With r2SCAN+U, we obtain for tetragonal perovskite calcium manganite a density of 4.61 g/cm³.
Calculations on YCF [No. 12] with r2SCAN yield a density of 4.70 g/cm³, an energy above competing phases of 51 meV/atom, a cohesive energy of 6.42 eV/atom and a states at Fermi level of 0.18 per eV per atom.
With r2SCAN+rVV10, we obtain for Na8Si7O18 [No. 166] a density of 3.04 g/cm³, an energy above competing phases of 18 meV/atom and a cohesive energy of 5.56 eV/atom.
Calculations on Zr2O3(NO3)2 [No. 12] with r2SCAN+rVV10 yield a density of 2.83 g/cm³ and a cohesive energy of 5.43 eV/atom.
Calculations on Ni3Cu13 [No. 38] with r2SCAN yield a density of 9.28 g/cm³, an energy above competing phases of 27 meV/atom, a cohesive energy of 4.00 eV/atom and a states at Fermi level of 0.45 per eV per atom.
With r2SCAN, we obtain for NiZr7Te14 [P3] a density of 6.19 g/cm³, an energy above competing phases of 16 meV/atom, a cohesive energy of 4.47 eV/atom and a states at Fermi level of 0.17 per eV per atom.
Calculations on CuWO3 [No. 12] with r2SCAN yield a density of 7.59 g/cm³, an energy above competing phases of 242 meV/atom and a cohesive energy of 5.69 eV/atom.
Calculations on Mn9Co4Po3 [Cmmm] with r2SCAN yield a density of 7.59 g/cm³, an energy above competing phases of 88 meV/atom, a cohesive energy of 3.56 eV/atom and a states at Fermi level of 0.28 per eV per atom.
Calculations on RuPtP6 [No. 201] with r2SCAN+rVV10 yield a density of 6.14 g/cm³, an energy above competing phases of 24 meV/atom and a cohesive energy of 4.87 eV/atom.
Calculations on AgCuPtS2 [No. 36] with r2SCAN+rVV10 yield a density of 8.42 g/cm³, an energy above competing phases of 89 meV/atom and a cohesive energy of 4.15 eV/atom.
Calculations on a-Fe-P-Y (17 at.% P and 16 at.% Y, balance Fe) with r2SCAN (remark: a learned potential made the glass) yield a density of 6.236 g/cm³ and a formation energy of -0.246 eV/atom.
With PBEsol, we obtain for NaUS4 [R-3m] a density of 4.911 g/cm³, a mean distance to the nearest neighbour of 2.594 Å, a lattice constant a of 4.715 Å, a lattice constant c of 20.51 Å and a mean distance from the S site to its first shell of neighbours of 2.678 Å.
Calculations on melt-quenched amorphous S-Si (17 at.% Si, balance S) with a learned potential yield a density of 1.771 g/cm³, a number density of 33.991 atoms/nm³ and a mean coordination of 2.349.
With r2SCAN+rVV10, we obtain for amorphous Ge50Pb36Al14 oxide (remark: a learned potential made the glass) a density of 5.69 g/cm³.
With r2SCAN+U, we obtain for MnPdAsO6 [No. 15] (remark: elastically unstable) a density of 6.06 g/cm³.
Calculations on Rb2BaPt2(CN)8 [No. 123] with r2SCAN yield a density of 3.53 g/cm³, an energy above competing phases of 41 meV/atom and a cohesive energy of 5.71 eV/atom.
Calculations on Co2Zn2Ge [No. 164] with r2SCAN yield a density of 7.89 g/cm³.
Experimentally, SiC (phase not stated) has a cohesive energy of 1230 kJ/mol (enthalpy of atomization). Experimentally, SiC (α (hexagonal), P63mc) has a density of 3.21 g/cm³. With r2SCAN, we obtain for silicon carbide [No. 187] a density of 3.16 g/cm³, an energy above competing phases of 143 meV/atom and a cohesive energy of 6.29 eV/atom.
Calculations on NH4TiOF3 [No. 28] with r2SCAN+rVV10 yield a density of 2.61 g/cm³.
Calculations on TiV3Zn2C2 [P3m1] with r2SCAN yield a density of 6.03 g/cm³, an energy above competing phases of 45 meV/atom, a cohesive energy of 5.07 eV/atom and a states at Fermi level of 0.65 per eV per atom.
With r2SCAN+rVV10, we obtain for amorphous Ti48Ta25Ge20Nb7 oxide (remark: a learned potential made the glass) a density of 5.10 g/cm³.
Calculations on C12H8CdCl2N2 [No. 15] with r2SCAN+rVV10 (remark: elastically unstable) yield a density of 2.07 g/cm³.
With r2SCAN+rVV10, we obtain for amorphous Si53Ca47 oxynitride with 37% N (remark: a learned potential made the glass) a density of 2.95 g/cm³.
Calculations on melt-quenched amorphous niobium bismuth oxide (Nb0.73Bi0.27O2.23) with r2SCAN+rVV10 (remark: a learned potential made the glass) yield a density of 5.39 g/cm³.
Calculations on Ti2RhAl5 [No. 12] with r2SCAN yield a density of 4.507 g/cm³, a mean distance to the nearest neighbour of 2.759 Å, a lattice constant a of 9.610 Å, a lattice constant b of 5.624 Å, a lattice constant c of 5.517 Å and a β of the conventional cell of 124.5 °.
Calculations on La5Ag2Sn [I4/mcm] with r2SCAN yield a density of 6.820 g/cm³, a mean distance to the nearest neighbour of 3.234 Å, a lattice constant a of 8.559 Å, a lattice constant c of 13.68 Å and a mean distance from the Ag site to its 9 nearest neighbours of 3.250 Å.
Calculations on amorphous Si51Ca49 oxynitride with 34% N with r2SCAN+rVV10 (remark: a learned potential made the glass) yield a density of 2.901 g/cm³, a Young's modulus of 97.108 GPa, a mean coordination of the cations of 5.008, a mean bond length of 2.120 Å and a formation energy of -2.543 eV/atom.
With r2SCAN+U, we obtain for NaFe3O5 [Pnnm] a density of 4.61 g/cm³ and an energy above competing phases of 17 meV/atom.
In experiments on LaOF (CaF2 type, Fm-3m), the density is 6 g/cm³ (X-ray density from lattice constants, X-ray diffraction). Calculations on lanthanum oxyfluoride [No. 129] with r2SCAN+rVV10 yield a density of 6.13 g/cm³, an energy above competing phases of 19 meV/atom and a cohesive energy of 6.84 eV/atom.
Calculations on BaGe2B6 [No. 160] with r2SCAN yield a density of 4.35 g/cm³, an energy above competing phases of 262 meV/atom and a cohesive energy of 5.34 eV/atom.
As measured, SnTe (cubic, Fm-3m) has a density of 6.445 g/cm³ (298 K). With r2SCAN, we obtain for SnTe [P63/mmc] a density of 6.204 g/cm³, a mean distance to the nearest neighbour of 3.212 Å, a lattice constant a of 4.399 Å, a lattice constant c of 7.869 Å and a mean distance from the Te site to its 6 nearest neighbours of 3.212 Å.
Calculations on magnesium hexafluorostannate [No. 148] with r2SCAN yield a density of 3.98 g/cm³, an energy above competing phases of -94 meV/atom and a cohesive energy of 4.45 eV/atom.